At the r²SCAN level, the silver oxide Ag3O (space group P-31m) shows a plasma energy of 1.8 eV, a root mean square Fermi speed of 0.35 ×10⁶ m/s, a states of both spins at Fermi level of 0.15 per eV per atom, an electron phonon coupling lambda of 0.14, a transport electron phonon coupling of 0.17 and a phonon energy below which half of the transport coupling lies of 14 meV.
At the r²SCAN level, the zirconium copper germanide Zr3Cu4Ge2 (space group P-62m) shows a plasma energy of 2.1 eV, a root mean square Fermi speed of 0.27 ×10⁶ m/s, a states of both spins at Fermi level of 0.37 per eV per atom, an electron phonon coupling lambda of 0.29, a transport electron phonon coupling of 0.31 and a phonon energy below which half of the transport coupling lies of 17 meV.